{"compound": "Fe3ZnSb12", "space_group": "R-3", "method": "DFT (r2SCAN)", "unit cell volume (hexagonal axes, Z = 3) [Å³]": 1205}
{"compound": "MnP-type vanadium monosulfide", "method": "DFT-PBEsol", "volume of the conventional unit cell (Z = 4) [Å³]": 103.9}
{"compound": "MgCl2", "space_group": "I-42d", "method": "DFT-PBE", "volume of the unit cell (Z = 4) [Å³]": 396.7, "volume per atom [Å³]": 33.06}
{"compound": "ordered GaSb₀.₂₅As₀.₇₅", "space_group": "P-43m, No. 215", "method": "SevenNet-l3i5 (machine-learned potential)", "unit cell volume (8 atoms) [Å³]": 201.7}
{"compound": "Rh₂Ru₂WNb", "space_group": "Imm2, No. 44", "method": "DFT (r2SCAN)", "conventional cell volume (Z = 2) [Å³]": 180.8}
{"compound": "Ag2TiNbS4", "space_group": "P63/mmc", "method": "r²SCAN+rVV10", "volume of the conventional unit cell [Å³]": 277.3, "number of atoms in the cell": 16, "volume per atom [Å³]": 17.33}
{"compound": "NbCsS₃", "space_group": "Pm-3m, No. 221", "method": "DFT (r2SCAN)", "unit cell volume [Å³]": 119.7, "number of formula units Z": 1, "volume per atom [Å³]": 23.93}
{"compound": "AuAgRh₂Hf₈", "space_group": "I4/mmm, No. 139", "method": "TM", "unit cell volume (24 atoms) [Å³]": 459.7}